Simulation summary

gallium aluminum phosphide Ga2AlP3 (C222) by DFT-PBEsol → volume 20 Å^3/atom